First-principles data

TiRuAs [Ima2] by DFT (r2SCAN) => D$_{calc}$ 8.36 g/cm^3, crystal binding energy relative to isolated atoms 5.41 eV/atom, Fermi-level density of states 0.50 per eV per atom